Crystal & Space group & Method & Remark & Result & observed \\
\hline
orthorhombic Cd$_{4}$OS$_{3}$ & Pmn2$_{1}$, no. 31 & DFT-HSE06 & - & ε$_{inf}$ 5.13; index of refraction 2.26; Δn 0.030; optical reflectivity at photon energies below E$_{g}$ 0.150; α$_{e}$ 25.1 Å³ per formula unit & - \\
orthorhombic CsYHgSe$_{3}$ & Cmcm, no. 63 & DFT-HSE06 & - & ε$_{inf}$ 5.42; index of refraction 2.33; Δn 0.402; optical reflectivity at photon energies below E$_{g}$ 0.159; α$_{e}$ 26.4 Å³ per formula unit & - \\
triclinic Pr$_{2}$SiO$_{4}$(CN$_{2}$) & P-1, no. 2 & DFT-HSE06 & - & ε$_{inf}$ 3.60; index of refraction 1.90; Δn 0.259; optical reflectivity at photon energies below E$_{g}$ 0.096; α$_{e}$ 15.1 Å³ per formula unit & - \\
hexagonal SiC$_{3}$ & P6$_{3}$mc, no. 186 & DFT-r2SCAN & - & ε$_{inf}$ 5.88; lowest optical phonon frequency ω$_{opt}$(Γ) 52 1/cm; wavenumber of the highest vibrational mode at the Brillouin zone center with TO–LO splitting 2264 1/cm; mean wavenumber of the polar vibrational modes 423 1/cm & - \\
triclinic Ag$_{2}$CuPO$_{4}$ & P1, no. 1 & DFT-r2SCAN & - & ε$_{inf}$ 4.82; ionic dielectric constant 5.72; index of refraction 2.20; Δn 0.150; optical reflectivity at photon energies below E$_{g}$ 0.140; α$_{e}$ 13.6 Å³ per formula unit & - \\
tetragonal CaCu$_{2}$GeS$_{4}$ & I-42m, no. 121 & DFT-HSE06 & - & ε$_{inf}$ 5.83; index of refraction 2.42; Δn 0.037; optical reflectivity at photon energies below E$_{g}$ 0.172; α$_{e}$ 24.0 Å³ per formula unit & - \\
monoclinic MgNiP$_{2}$O$_{7}$ & C2, no. 5 & DFT-HSE06 & - & ε$_{inf}$ 2.84; index of refraction 1.69; Δn 0.022; optical reflectivity at photon energies below E$_{g}$ 0.065; α$_{e}$ 10.6 Å³ per formula unit & - \\
orthorhombic MgHfN$_{2}$ & Pnma, no. 62 & DFT-r2SCAN & - & ε$_{inf}$ 5.81; ionic dielectric constant 13.3; index of refraction 2.41; Δn 0.227; optical reflectivity at photon energies below E$_{g}$ 0.171; α$_{e}$ 7.64 Å³ per formula unit & - \\
triclinic Rb$_{2}$Li$_{2}$SiO$_{4}$ & P-1, no. 2 & DFT-r2SCAN & - & ε$_{inf}$ 2.62; ionic dielectric constant 5.55; index of refraction 1.62; Δn 0.021; optical reflectivity at photon energies below E$_{g}$ 0.056; α$_{e}$ 10.7 Å³ per formula unit & - \\
cubic Y$_{3}$Bi$_{5}$O$_{12}$ & I-43m, no. 217 & DFT-r2SCAN & - & ε$_{inf}$ 4.86; ionic dielectric constant 13.3; index of refraction 2.20; Δn 0.000; optical reflectivity at photon energies below E$_{g}$ 0.141; α$_{e}$ 44.5 Å³ per formula unit & - \\
tetragonal RbMnAs & P4/nmm, no. 129 & r2SCAN+rVV10 and HSE06 & - & ε$_{inf}$ 6.66; ionic dielectric constant 2.98; index of refraction 2.58; Δn 0.425; optical reflectivity at photon energies below E$_{g}$ 0.195; α$_{e}$ 12.2 Å³ per formula unit & - \\
tetragonal FeTiTaO$_{6}$ & P4$_{2}$nm, no. 102 & DFT-HSE06 & - & ε$_{inf}$ 5.55; index of refraction 2.36; Δn 0.142; optical reflectivity at photon energies below E$_{g}$ 0.163; α$_{e}$ 14.1 Å³ per formula unit & - \\
tetragonal GeVO$_{4}$ & I4$_{1}$md, no. 109 & DFT-HSE06 & - & ε$_{inf}$ 5.57; index of refraction 2.36; Δn 0.042; optical reflectivity at photon energies below E$_{g}$ 0.164; α$_{e}$ 8.27 Å³ per formula unit & - \\
monoclinic LaNb$_{3}$O$_{9}$ & P2$_{1}$/m, no. 11 & DFT-r2SCAN & has imaginary modes & ε$_{inf}$ 5.53; index of refraction 2.35; Δn 0.183; optical reflectivity at photon energies below E$_{g}$ 0.163; α$_{e}$ 24.5 Å³ per formula unit; highest longitudinal-optic (LO) polar mode frequency 927 1/cm & - \\
cubic Ca$_{3}$Cr$_{2}$Si$_{3}$O$_{12}$ & Ia-3d, no. 230 & DFT-HSE06 & - & ε$_{inf}$ 3.38; index of refraction 1.84; Δn 0.000; optical reflectivity at photon energies below E$_{g}$ 0.087; α$_{e}$ 22.9 Å³ per formula unit & refractive index 1.87 (uvarovite, at 589 nm, natural gem) \\
RbPbIO6 & P6322 & DFT-r2SCAN & - & ε$_{inf}$ 3.20; ionic dielectric constant 4.79; index of refraction 1.79; Δn 0.353; optical reflectivity at photon energies below E$_{g}$ 0.080; α$_{e}$ 16.4 Å³ per formula unit & - \\